{"formula": "monoclinic InAl2P2Sb", "sg": "Cm", "xc": "PBEsol", "shear sound speed (polycrystalline) [km/s]": 2.900, "Debye temperature (elastic) [K]": 330.6}
{"formula": "monoclinic Li2Tl2STe3", "sg": "C2", "xc": "PBEsol", "shear sound speed (polycrystalline) [km/s]": 1.348, "Debye temperature (elastic) [K]": 144.1}
{"formula": "CoNiB2", "sg": "Amm2", "xc": "HSE06", "shear sound speed (polycrystalline) [km/s]": 4.477, "Debye temperature (elastic) [K]": 754.7}
{"formula": "monoclinic InGa3N3As", "sg": "Cm", "xc": "PBEsol", "shear sound speed (polycrystalline) [km/s]": 2.884, "Debye temperature (elastic) [K]": 390.4}
{"formula": "orthorhombic RbCuZnSe2", "sg": "Cmme", "xc": "HISS", "shear sound speed (polycrystalline) [km/s]": 1.359, "Debye temperature (elastic) [K]": 152.0}
{"formula": "orthorhombic indium arsenate (InAsO4)", "sg": "Cmcm", "xc": "PBEsol", "shear sound speed (polycrystalline) [km/s]": 2.766, "Debye temperature (elastic) [K]": 388.6}
{"formula": "tetragonal PtCo2Ni9", "sg": "P4/mmm", "case": "P = 4 GPa", "xc": "PBEsol", "shear sound speed (polycrystalline) [km/s]": 3.222, "Debye temperature (elastic) [K]": 487.3}